Y2Zn6Sn3 (space group P-62m) / r²SCAN / hull distance 107 meV atom⁻¹ / cohesion energy 2.74 eV/atom / DOS(E_F) 0.20 per eV per atom / band value of the electronic specific heat coefficient 5.3 mJ/(mol K²) / volumetric mass density 6.83 g/cc / ΔH_f (incl. SOC) -0.299 eV/atom
V2MnRu (space group P4/mmm) / r²SCAN / hull distance 34 meV atom⁻¹ / cohesion energy 4.98 eV/atom / DOS(E_F) 0.80 per eV per atom / band value of the electronic specific heat coefficient 7.60 mJ/(mol K²) / volumetric mass density 8.03 g/cc
beta-Mo2N / PBEsol+DMFT / electronic specific heat coefficient 6.501 mJ/(mol K²)
NiSi2 (space group Fm-3m) / PBEsol+DMFT / electronic specific heat coefficient 2.088 mJ/(mol K²)
hexagonal Cs2NaFeF6 (space group R-3m) / r2SCAN+U / S_vib at 50 K 42 J/(mol K) / S_vib at 100 K 112 J/(mol K) / S_vib at 200 K 230 J/(mol K) / S_vib at 298 K 314 J/(mol K) / S_vib at 600 K 478 J/(mol K) / S_vib at 1000 K 603 J/(mol K)
Ba2LaAsO6 (space group Fm-3m) / PBEsol, harmonic, at constant volume / PBEsol harmonic phonon heat capacity C_V at 298 K 205 J/(mol K)
La2MgAg4In3 (space group P-4m2) / r²SCAN / hull distance 71 meV atom⁻¹ / cohesion energy 3.18 eV/atom / DOS(E_F) 0.67 per eV per atom / band value of the electronic specific heat coefficient 15.8 mJ/(mol K²) / volumetric mass density 7.33 g/cc
La2Fe2I (space group P63/mmc) / r2SCAN+rVV10 / hull distance 71 meV atom⁻¹ / cohesion energy 4.40 eV/atom / DOS(E_F) 0.36 per eV per atom / band value of the electronic specific heat coefficient 4.30 mJ/(mol K²) / volumetric mass density 6.44 g/cc / ΔH_f (incl. SOC) -0.443 eV/atom
La2ZnAl7 (space group P4mm) / r²SCAN / hull distance 3 meV atom⁻¹ / cohesion energy 3.87 eV/atom / DOS(E_F) 0.47 per eV per atom / band value of the electronic specific heat coefficient 11.1 mJ/(mol K²) / volumetric mass density 4.25 g/cc
Ca2Pd8As (space group Amm2) / r²SCAN / hull distance 40 meV atom⁻¹ / cohesion energy 4.17 eV/atom / DOS(E_F) 0.50 per eV per atom / band value of the electronic specific heat coefficient 12.9 mJ/(mol K²) / volumetric mass density 8.27 g/cc
Ca3Cu8Zn (space group R3m) / r²SCAN / hull distance 69 meV atom⁻¹ / cohesion energy 3.31 eV/atom / DOS(E_F) 0.45 per eV per atom / band value of the electronic specific heat coefficient 12.7 mJ/(mol K²) / volumetric mass density 6.07 g/cc
PdCu4Au (space group F-43m) / r²SCAN / hull distance 68 meV atom⁻¹ / cohesion energy 3.88 eV/atom / DOS(E_F) 0.48 per eV per atom / band value of the electronic specific heat coefficient 6.84 mJ/(mol K²) / volumetric mass density 11.84 g/cc / ΔH_f (incl. SOC) -0.034 eV/atom
Ba2CrN3 (space group P-1) / r²SCAN / constant-volume heat capacity at 50 K 34.8 J/(mol K) / constant-volume heat capacity at 100 K 66.0 J/(mol K) / constant-volume heat capacity at 200 K 100.2 J/(mol K) / constant-volume heat capacity at 298 K 118.8 J/(mol K) / constant-volume heat capacity at 600 K 139.2 J/(mol K) / constant-volume heat capacity at 1000 K 145.8 J/(mol K)
TiRhGa (space group P63/mmc) / r²SCAN / hull distance 19 meV atom⁻¹ / cohesion energy 5.11 eV/atom / DOS(E_F) 0.34 per eV per atom / band value of the electronic specific heat coefficient 2.43 mJ/(mol K²) / volumetric mass density 8.40 g/cc
BiNi2Te2 (space group P63/mmc) / r2SCAN+rVV10 / hull distance 10 meV atom⁻¹ / cohesion energy 3.65 eV/atom / DOS(E_F) 0.54 per eV per atom / band value of the electronic specific heat coefficient 6.40 mJ/(mol K²) / volumetric mass density 8.87 g/cc / ΔH_f (incl. SOC) -0.153 eV/atom
RhSi4 (space group P3121) / r²SCAN / hull distance 119 meV atom⁻¹ / cohesion energy 5.05 eV/atom / DOS(E_F) 0.30 per eV per atom / band value of the electronic specific heat coefficient 3.55 mJ/(mol K²) / volumetric mass density 4.70 g/cc